{"formula": "Fe₆OF₁₁", "sg": "Cm, No. 8", "xc": "r2SCAN+U", "formation energy relative to the convex hull [meV per atom]": 21, "ρ [g/cm³]": 4.30}